DFT results

formula & space group & method & result \\
\hline
LaPt2Si & R-3m & DFT-PBE & volume of the unit cell (hexagonal axes) 248.8 Å³; number of formula units Z 3 \\
HfPdAu$_{6}$ & C2/m & DFT-r2SCAN & volume of the unit cell (16 atoms) 278.7 Å³ \\